First-principles data

Crystal  Symmetry  Functional  Result
TaAg₃S₂Te₂  No. 35  PBE  cell volume V 495.9 Å³; number of atoms in the cell 16; volume per atom 31.00 Å³
Ga₂GeO₅  No. 2  HSE06  unit cell volume 338.9 Å³; number of atoms in the cell 32
ZnCs₂SeSO₆  No. 166  PBEsol  unit cell volume (hexagonal axes) 1108 Å³; number of formula units Z 6
RuNb₅  No. 123  r2SCAN  volume of the unit cell (Z = 1) 103.1 Å³